Simulation summary

| formula | space group | case | theory | W<sub>ad</sub> on Cu(111) (r²SCAN+rVV10) [J m-2] | r2SCAN+rVV10 wetting ratio with Cu(111) | interface energy with Cu(111) (r2SCAN+rVV10) [J m-2] |
|---|---|---|---|---|---|---|
| Ni<sub>2</sub>BaSi<sub>2</sub> | No. 63 | partner: Cu(111), face: (1 1 2) | r2SCAN+rVV10 | 2.15 | 0.58 | 0.99 |